First-principles data

formula & symmetry & functional & EFG V$_{zz}$ (Sc) [×10²¹ V/m²] & Sc quadrupolar asymmetry parameter η$_Q$ & magnitude of the Sc quadrupole coupling constant [MHz] & highest Sc NQR frequency [MHz] & EFG V$_{zz}$ (Ta) [×10²¹ V/m²] & Ta quadrupolar asymmetry parameter η$_Q$ \\
\hline
orthorhombic ScTaRh$_2$Sb$_2$ & Pmn2$_1$ & r2SCAN & 1.12 & 0.28 & 5.96 & 1.27 & -2.98 & 0.82 \\